We ran DFT-r2SCAN on tetragonal Au5AgSb (space group P4/mmm, tetragonal) and found that its energy above hull is 80 meV/atom, its cohesive energy is 3.19 eV/atom, its states at Fermi level is 0.39 per eV per atom, its unenhanced Sommerfeld coefficient is 6.44 mJ/(mol K²), its density is 14.67 g/cm³ and its formation energy with spin-orbit coupling is 0.038 eV/atom. When trigonal RuCoBiO6 (space group P312, trigonal) is calculated with r²SCAN+U, the energy above hull is 9 meV/atom, the states at Fermi level is 0.22 per eV per atom, the unenhanced Sommerfeld coefficient is 4.68 mJ/(mol K²), the density is 7.39 g/cm³ and the formation energy with spin-orbit coupling is -1.136 eV/atom. We ran DFT-r2SCAN on Y2Ir3PtSi4 (space group P-4m2) and found that its energy above hull is 51 meV/atom, its cohesive energy is 6.53 eV/atom, its states at Fermi level is 0.34 per eV per atom, its unenhanced Sommerfeld coefficient is 7.9 mJ/(mol K²), its density is 10.58 g/cm³ and its formation energy with spin-orbit coupling is -1.123 eV/atom. We ran DFT-r2SCAN on monoclinic In2Zn4Ca3 (space group C2/m, monoclinic) and found that its energy above hull is 20 meV/atom, its cohesive energy is 2.28 eV/atom, its states at Fermi level is 0.39 per eV per atom, its unenhanced Sommerfeld coefficient is 8.28 mJ/(mol K²) and its density is 4.91 g/cm³.